{"compound": "SbTe2", "space_group": "P-3m1", "method": "r²SCAN, from the Fermi surface", "average plasma frequency ωp [eV]": 7.37}